When Mn₂CuAl₅ (Amm2) is calculated with r²SCAN (remark: another spin order may be lower), the magnetic moment is 4.94 μB per formula unit.
When Fe₃Ga₂C (P4₁32) is calculated with GGA-PBE (remark: another spin order may be lower), the total spin moment is 4.25 μB/formula unit.
When Mn2Fe5Al (I4/mmm) is calculated with HSE (remark: doubtful: the cell isn't fully relaxed), the net magnetic moment is 21.57 μB per formula unit.
We ran r²SCAN on mercury(II) tellurite (P1̄) and found that its total magnetic moment per formula unit is 0.00 μB.
When lithium hexafluorophosphate (R3̄) is calculated with r2SCAN+rVV10, the magnetic moment is 0.00 μB/formula unit.
We ran r2SCAN+rVV10 on MoPt3P5 (Pca21) and found that its net magnetic moment per f.u. is 0.00 Bohr magnetons.
When Ba₄Fe₂CuBi₈ (I4̄2m) is calculated with GGA-PBE, the magnetic moment is 0.00 μB per formula unit.
We ran r2SCAN+U on FeTcO3 (Cc) and found that its net magnetic moment per f.u. is 0.00 Bohr magnetons.
We ran r2SCAN+U on potassium ferrite (Pbca) and found that its total magnetic moment per formula unit is 0.00 μB.
When fluorite-type neptunium dihydride is calculated with r2SCAN+SOC (remark: not the ground state), the net moment is 3.39 μB/formula unit.
When Mo₂SiO₆ (P2₁) is calculated with r²SCAN (remark: the magnetic order is undecided), the total magnetic moment is 0.01 μB per formula unit.
We ran WC on K3MoS4 (I-43m) (remark: another spin order may be lower) and found that its magnetic moment is 0.90 μB per formula unit.
When Co₃GaGe₃ (F222) is calculated with r²SCAN, the magnetic moment is 0.00 μB/formula unit.
When rhombohedral AgBiSe2 (R-3m) is calculated with HSE, the total spin moment per formula unit is 0.00 μB.
We ran r2SCAN+rVV10 on LiRuAs (P4/nmm) and found that its magnetic moment is 0.00 μB/formula unit.
We ran HSE on HgCrF₆ (R3̄) (remark: other calculations of this phase find no net moment) and found that its total magnetic moment is 2.0 μB per formula unit.
When Mn2FeSn (Ama2) is calculated with LDA (remark: another spin order may be lower), the magnetic moment per formula unit is 6.36 μB.
When spinel Mn2TiO4 (Fd-3m) is calculated with GGA-PBEsol (remark: not the ground state), the magnetic moment per formula unit is 9.99 μB.
We ran GGA-PBEsol on HfZr6TaN8 (Fm-3m) and found that its magnetic moment is 0.00 μB/formula unit.
When cadmium pyroniobate (Ima2) is calculated with r²SCAN, the total magnetic moment is 0.00 μB/formula unit.
We ran r²SCAN on Fe₃Rh₂ (R3̄m) and found that its magnetic moment per formula unit is 11.27 μB.
We ran r²SCAN on PbSb2O6-type strontium metaantimonate (P3̄1m) and found that its magnetic moment is 0.00 μB/formula unit.
We ran r²SCAN on Zn₄O₃S (R3m) and found that its magnetic moment per formula unit is 0.00 μB.
We ran r2SCAN+rVV10 on NiB₃₁N₃₂ (C2) and found that its total spin moment per formula unit is 0.00 μB.
When Ho₅PS₄ (I4/m) is calculated with r²SCAN (remark: 4f moments left out), the magnetic moment is 0.00 μB per formula unit.
When CeMg₃Al₃C₃ (R3̄m) is calculated with r²SCAN, the total magnetic moment per formula unit is 0.00 μB.
We ran r2SCAN+rVV10 on La₂Ni₂Cl (P6̄m2) and found that its total magnetic moment per formula unit is 0.00 μB.
We ran GGA-PBE on Na₂(OH)I (Cmcm) and found that its total magnetic moment is 0.00 μB/formula unit.
When Cs2HgBr4 (Pnma) is calculated with r2SCAN+rVV10, the total spin moment per formula unit is 0.00 μB.
We ran GGA-PBEsol on Ru₅Co₃ (P3m1) (remark: another spin order may be lower) and found that its magnetic moment is 3.40 μB/formula unit.
We ran r²SCAN on ScB₃O₆ (P6₃/m) and found that its net moment is 0.00 μB/formula unit.
When B2 barium sulphide is calculated with r2SCAN+rVV10, the net magnetic moment is 0.00 μB/formula unit.